ZrO$_{2}$ (zirconium(IV) oxide) (Pca2$_{1}$, no. 29), negative charge carriers (e⁻)
functional: PBEsol on HSE06 bands+SOC
300 K drift mobility: 5.4 cm2/V·s
weighted carrier mobility at 300 K: 89 cm2/V·s
diffusion coefficient D at 300 K: 0.14 cm²/s
transport lifetime τ$_{tr}$ at 300 K: 7.6 fs
percent of resistivity from LA and TA phonons (rounded to the nearest 5%): 10
conductivity effective mass at 300 K: 2.5 mₑ